First-principles data

Compound & Space group & Functional & Remark & K/G & Compressional wave velocity [km/s] & Shear wave velocity [km/s] & Mean acoustic wave velocity [km/s] & θ$_{Debye}$ [K] & κ$_L$,min [W/(m·K)] \\
\hline
Ca$_5$Pt$_2$Ge & #140 & r2SCAN & metallic, and in good metals electrons carry most of the heat & 2.14 & 3.75 & 2.01 & 2.25 & 226 & 0.49 \\
La$_2$W$_2$O$_9$ & #2 & r2SCAN & - & 2.41 & 4.62 & 2.39 & 2.67 & 334 & 0.92 \\